Task: estimate the r2SCAN+rVV10 result for amorphous Sn59In41 oxide (remark: a learned potential made the glass; this method failed its lab check; its conductivities tend to be low).
Answer: 600 K thermal conductivity by the Allen-Feldman (AF) method 0.895 W/(m·K)

Q: What does r2SCAN+rVV10 give for a-Nb0.55Hf0.45O2.275 (remark: a learned potential made the glass; this method failed its lab check; its conductivities tend to be low)?
A: The 100 K thermal conductivity by the Allen-Feldman (AF) method is 0.356 W/(m·K), the 150 K thermal conductivity by the Allen-Feldman (AF) method is 0.490 W/(m·K), the 200 K thermal conductivity by the Allen-Feldman (AF) method is 0.590 W/(m·K), the 250 K thermal conductivity by the Allen-Feldman (AF) method is 0.665 W/(m·K), the 400 K thermal conductivity by the Allen-Feldman (AF) method is 0.792 W/(m·K) and the 500 K thermal conductivity by the Allen-Feldman (AF) method is 0.833 W/(m·K).